Calculations on CoIrGe2Si2 [R-3m] with SevenNet-l3i5 (machine-learned potential) yield a volume of the conventional unit cell (hexagonal axes, Z = 3) of 271.6 Å³ and a volume per atom of 15.09 Å³.

Calculations on Gd2Ni3In9 intermetallic [Cmcm] with PBE+U yield a volume of the conventional unit cell of 1188 Å³ and a number of formula units Z of 4.

Calculations on BaFe2P2 [I4/mmm] with PBE yield a volume of the conventional unit cell of 179.3 Å³ and a number of atoms in the cell of 10.

Calculations on YAgO2 [P63/mmc] with optB88-vdW yield a volume of the conventional unit cell (8 atoms) of 133.9 Å³.

With MACE-MPA-0 (machine-learned potential), we obtain for the zinc bismuth oxide ZnBi2O4 [C2/m] a volume of the conventional unit cell of 233.7 Å³ and a number of formula units Z of 2.

With PBE, we obtain for Cs2PdSe8 [I41/acd] a volume of the conventional unit cell (Z = 8) of 3209 Å³.

With PBEsol, we obtain for Sc7BiO4Se8 [I4mm] a volume of the conventional unit cell of 769.2 Å³ and a number of formula units Z of 2.

With revTPSS, we obtain for Mg4RhCu intermetallic [P4/nbm] a volume of the conventional unit cell (12 atoms) of 215.0 Å³.

With PET-OMat-S+D3(BJ) (machine-learned potential), we obtain for the gallium aluminum oxide Ga3AlO6 [Cm] a volume of the conventional unit cell of 207.9 Å³, a number of formula units Z of 2 and a volume per atom of 10.39 Å³.

With PBEsol+D3(BJ), we obtain for SrMg2Bi2 intermetallic [I4/mmm] a volume of the conventional unit cell of 285.9 Å³ and a number of atoms in the cell of 10.

With r2SCAN+rVV10, we obtain for Bi2SeS [P3m1] a volume of the conventional unit cell of 345.7 Å³, a number of formula units Z of 3 and a volume per atom of 28.81 Å³.

Calculations on In2Al5AsP6 [Cm] with PBEsol yield a volume of the conventional unit cell (Z = 2) of 617.7 Å³.